r2SCAN gives N2Sc2Zr [#71] a 3d-projected electron count per Sc site in the occupied bands of 1.6, a DOS-weighted average of E − E_F over occupied Sc 3d states of -2.59 eV, a 4d-projected electron count per Zr site in the occupied bands of 2.7, a DOS-weighted average of E − E_F over occupied Zr 4d states of -2.44 eV, a 2p-projected electron count per N site in the occupied bands of 4.2 and a DOS-weighted average of E − E_F over occupied N 2p states of -4.30 eV.
r2SCAN predicts that SrLa(BO3)2 [C2/c] has a 2p-projected electron count per O site in the occupied bands of 4.9 and a DOS-weighted average of E − E_F over occupied O 2p states of -2.50 eV.
r2SCAN predicts that Ba2CaIr3O12 [#12] has a 5p-projected electron count per Ba site in the occupied bands of 5.9, a DOS-weighted average of E − E_F over occupied Ba 5p states of -11.73 eV, a 5d-projected electron count per Ir site in the occupied bands of 6.1, a DOS-weighted average of E − E_F over occupied Ir 5d states of -4.88 eV, a 2p-projected electron count per O site in the occupied bands of 4.9 and a DOS-weighted average of E − E_F over occupied O 2p states of -3.36 eV.
r2SCAN gives Ge5Mn6SbZr [#187] a 4p-projected electron count per Ge site in the occupied bands of 3.0, a DOS-weighted average of E − E_F over occupied Ge 4p states of -3.81 eV, a 5s-projected electron count per Sb site in the occupied bands of 1.6, a DOS-weighted average of E − E_F over occupied Sb 5s states of -10.49 eV, a 5p-projected electron count per Sb site in the occupied bands of 3.3 and a DOS-weighted average of E − E_F over occupied Sb 5p states of -4.67 eV.
r2SCAN+rVV10 predicts that CaHIS [#186] has a 1s-projected electron count per H site in the occupied bands of 0.5, a hydrogen 1s band centre (filled states only, valence band top at zero) of -4.43 eV, a 3p-projected electron count per S site in the occupied bands of 5.0, a sulfur 3p band centre (filled states only, valence band top at zero) of -1.82 eV, a 5p-projected electron count per I site in the occupied bands of 5.7 and an iodine 5p band centre (filled states only, valence band top at zero) of -1.09 eV.
r2SCAN gives L21 CrFe2Ga a 3d-projected electron count per Fe site in the occupied bands of 6.7, a DOS-weighted average of E − E_F over occupied Fe 3d states of -2.80 eV, a 3d-projected electron count per Cr site in the occupied bands of 5.2, a DOS-weighted average of E − E_F over occupied Cr 3d states of -2.13 eV, a 4s-projected electron count per Ga site in the occupied bands of 1.2 and a DOS-weighted average of E − E_F over occupied Ga 4s states of -7.91 eV.
r2SCAN+U+rVV10 gives BiCl6TlV [#163] a 3d-projected electron count per V site in the occupied bands of 3.6, a vanadium 3d band centre (filled states only, valence band top at zero) of -0.90 eV, a 3p-projected electron count per Cl site in the occupied bands of 5.5 and a chlorine 3p band centre (filled states only, valence band top at zero) of -3.58 eV.
r2SCAN+rVV10 predicts that GaOCl [Pmmn] has a 4s-projected electron count per Ga site in the occupied bands of 0.6, a gallium 4s band centre (filled states only, valence band top at zero) of -5.49 eV, a 4p-projected electron count per Ga site in the occupied bands of 0.8, a gallium 4p band centre (filled states only, valence band top at zero) of -2.98 eV, a 2p-projected electron count per O site in the occupied bands of 4.9 and an oxygen 2p band centre (filled states only, valence band top at zero) of -2.25 eV.
r2SCAN predicts that DyKO12P4 [#15] has a 2p-projected electron count per O site in the occupied bands of 5.0 and an oxygen 2p band centre (filled states only, valence band top at zero) of -2.89 eV.
r2SCAN+rVV10 gives C32H20Co2N2O8 [#12] a 2p-projected electron count per N site in the occupied bands of 3.2, a nitrogen 2p band centre (filled states only, valence band top at zero) of -5.51 eV, a 1s-projected electron count per H site in the occupied bands of 0.7, a hydrogen 1s band centre (filled states only, valence band top at zero) of -6.84 eV, a 3d-projected electron count per Co site in the occupied bands of 7.4 and a cobalt 3d band centre (filled states only, valence band top at zero) of -0.99 eV.
r2SCAN+rVV10 predicts that K5NaP2 [#194] has a 3p-projected electron count per K site in the occupied bands of 6.0, a potassium 3p band centre (filled states only, valence band top at zero) of -14.60 eV, a 3p-projected electron count per P site in the occupied bands of 4.7 and a phosphorus 3p band centre (filled states only, valence band top at zero) of -0.36 eV.
r2SCAN gives LaNbO6Ti [#163] a 4d-projected electron count per Nb site in the occupied bands of 2.5, a niobium 4d band centre (filled states only, valence band top at zero) of -3.46 eV, a 2p-projected electron count per O site in the occupied bands of 4.8 and an oxygen 2p band centre (filled states only, valence band top at zero) of -1.88 eV.